Computed values

At the r2SCAN+U level, Co3MnF12 [P-1] shows a total magnetic moment per formula unit of 0.00 μB.

At the DFT-r2SCAN level, Hf2TiAu2C2 [R-3m, #166] shows a total magnetic moment per formula unit of 0.00 μB.

At the rev-vdW-DF2 level, PbGeBr2Cl2 [P21/m, #11] shows a total magnetic moment per formula unit of 0.00 μB.

According to SCAN, Mn2Co3Ge [P-3m1, #164] has a total magnetic moment per formula unit of 9.01 μB.

At the DFT-r2SCAN level, CsLi5S3 [P4/nmm, #129] shows a total magnetic moment per formula unit of 0.00 μB.

According to DFT-r2SCAN, TiFePdGa [F-43m] has a total magnetic moment per formula unit of 0.00 μB.

At the DFT-r2SCAN level, Ni2P2S3Se3 [R3, #146] shows a total magnetic moment per formula unit of 0.00 μB.

At the DFT (LDA) level, ReW3Se4Te4 [P3m1, #156] shows a total magnetic moment per formula unit of 0.00 μB.

According to BLYP, Sc4RuCo [P4/mmm, #123] has a total magnetic moment per formula unit of 0.59 μB.

At the DFT-PBEsol level, LaGa2 [P6/mmm] shows a total magnetic moment per formula unit of 0.00 μB.

According to DFT-r2SCAN, NaScW2O8 [P2, #3] has a total magnetic moment per formula unit of 0.00 μB.

At the r2SCAN+rVV10 level, Rb2Bi2USe6 [C2/m, #12] shows a total magnetic moment per formula unit of 0.00 μB.